Simulation summary

r2SCAN predicts that BaSr8In2 (C2/m) has a shear modulus of 8.0 GPa, an E-modulus of 20.3 GPa, a Poisson's ratio σ of 0.26, a ρ of 3.32 g/cm3, a bulk modulus (K) of 13.8 GPa and a universal anisotropy index A^U of 1.9. r2SCAN predicts that monoclinic YMg3Co (P21/m) has a shear modulus of 17.8 GPa, an E-modulus of 47.3 GPa, a Poisson's ratio σ of 0.33, a ρ of 3.42 g/cm3, a bulk modulus (K) of 44.9 GPa and a universal anisotropy index A^U of 5.0. In experiments on Pd5Si (monoclinic, P21), the density is 10.76 g/cm³ (calculated from X-ray cell). r2SCAN predicts that monoclinic Pd5Si (Cm) has a shear modulus of 41.6 GPa, an E-modulus of 115 GPa, a Poisson's ratio σ of 0.38, a ρ of 10.6 g/cm3, a bulk modulus (K) of 158 GPa and a universal anisotropy index A^U of 1.8. In the lab, PbTeO3 (cubic) shows a density of 7.39 g/cm³ (directly measured density). r2SCAN predicts that tetragonal lead tellurite (PbTeO3) (P41) has a shear modulus of 21.0 GPa, an E-modulus of 52.6 GPa, a Poisson's ratio σ of 0.25, a ρ of 7.37 g/cm3, a bulk modulus (K) of 35.8 GPa and a universal anisotropy index A^U of 1.7. r2SCAN gives rhombohedral ScInO3 (R-3) a shear modulus of 77 GPa and an E-modulus of 204 GPa. r2SCAN gives monoclinic Y3Zn2Si4 (C2/m) a shear modulus of 72.3 GPa, an E-modulus of 174 GPa, a Poisson's ratio σ of 0.20, a ρ of 4.91 g/cm3, a bulk modulus (K) of 94.0 GPa and a universal anisotropy index A^U of 0.17. r2SCAN predicts that tetragonal CsRu2As2 (I4/mmm) has a shear modulus of 23 GPa and an E-modulus of 59 GPa. r2SCAN predicts that Ni2NbIn (Fm-3m) has a shear modulus of 57.9 GPa, an E-modulus of 157 GPa, a Poisson's ratio σ of 0.36, a ρ of 9.33 g/cm3, a bulk modulus (K) of 183 GPa and a universal anisotropy index A^U of 1.3. r2SCAN predicts that rhombohedral Bi6O8Te (R-3) has a shear modulus of 18 GPa and an E-modulus of 41 GPa. r2SCAN gives tetragonal Y2MgRh (P4/mmm) a shear modulus of 22.7 GPa, an E-modulus of 60.2 GPa, a Poisson's ratio σ of 0.33, a ρ of 5.27 g/cm3, a bulk modulus (K) of 53.5 GPa and a universal anisotropy index A^U of 1.4. r2SCAN+U predicts that Mn2PtO6 (P321) has a shear modulus of 123 GPa, an E-modulus of 312 GPa, a Poisson's ratio σ of 0.27, a ρ of 7.66 g/cm3, a bulk modulus (K) of 222 GPa and a universal anisotropy index A^U of 0.47. r2SCAN+rVV10 predicts that hexagonal NiZn5 (P-62m) has a shear modulus of 50 GPa and an E-modulus of 132 GPa. r2SCAN predicts that ScMnPt2 (Pmmm) has a shear modulus of 52 GPa and an E-modulus of 140 GPa. r2SCAN+rVV10 predicts that SbOF (Pbca) has a shear modulus of 18.9 GPa, an E-modulus of 46.8 GPa, a Poisson's ratio σ of 0.24, a ρ of 5.38 g/cm3, a bulk modulus (K) of 27.3 GPa and a universal anisotropy index A^U of 0.93. r2SCAN gives monoclinic ordered CaAuIn1.5Al0.5 (Cm) a shear modulus of 38.3 GPa, an E-modulus of 96.6 GPa, a Poisson's ratio σ of 0.26, a ρ of 7.75 g/cm3, a bulk modulus (K) of 66.6 GPa and a universal anisotropy index A^U of 0.44. r2SCAN gives orthorhombic Ba2Ac2GeSe2S (Pmma) a shear modulus of 29 GPa and an E-modulus of 72 GPa. r2SCAN predicts that Ni3BeSi4 (R-3m) has a shear modulus of 88 GPa and an E-modulus of 227 GPa. r2SCAN predicts that hexagonal MgAg6Al (P-6m2) has a shear modulus of 24.2 GPa, an E-modulus of 67.1 GPa, a Poisson's ratio σ of 0.39, a ρ of 8.54 g/cm3, a bulk modulus (K) of 99.6 GPa and a universal anisotropy index A^U of 0.89. r2SCAN predicts that cubic Mg4Be6O(PO4)6 (P23) has a shear modulus of 45 GPa and an E-modulus of 115 GPa. r2SCAN+U predicts that monoclinic NaCrGe2O6 (C2/c) has a shear modulus of 55.8 GPa, an E-modulus of 141 GPa, a Poisson's ratio σ of 0.26, a ρ of 4.59 g/cm3, a bulk modulus (K) of 91.8 GPa and a universal anisotropy index A^U of 1.3. r2SCAN+U predicts that rhombohedral NiFe(BO3)2 (R-3) has a shear modulus of 82.8 GPa, an E-modulus of 213 GPa, a Poisson's ratio σ of 0.29, a ρ of 4.38 g/cm3, a bulk modulus (K) of 159 GPa and a universal anisotropy index A^U of 0.49. r2SCAN predicts that hexagonal titanium phosphide (TiP) (P63/mmc) has a shear modulus of 98 GPa and an E-modulus of 241 GPa. r2SCAN predicts that tetragonal Y2Ni3IrSi4 (P-4m2) has a shear modulus of 86.1 GPa, an E-modulus of 219 GPa, a Poisson's ratio σ of 0.27, a ρ of 7.29 g/cm3, a bulk modulus (K) of 160 GPa and a universal anisotropy index A^U of 0.26. r2SCAN gives Lu2Ni3Si5 (Ibam) a shear modulus of 77.9 GPa, an E-modulus of 199 GPa, a Poisson's ratio σ of 0.28, a ρ of 7.71 g/cm3, a bulk modulus (K) of 149 GPa and a universal anisotropy index A^U of 0.25.